Mg3Zn2Se5 (I-4m2)
functional: DFT-r2SCAN
cell volume (20 atoms): 496.3 Å³

SiGe (Imm2)
functional: GFN1-xTB (tight binding)
cell volume: 194.3 Å³
number of formula units Z: 4

Ge4SSe2Te (R3m)
functional: r2SCAN-L
cell volume (hexagonal axes): 587.9 Å³
number of atoms in the cell: 24

Ni<sub>8</sub>Pt<sub>2</sub>Pd (C2/m)
functional: DFT-r2SCAN
cell volume (22 atoms): 263.1 Å³